Calculated properties

tetragonal KGaS2 (I4/mcm, tetragonal) | DFT-PBEsol | average electron effective mass: 0.41 m_e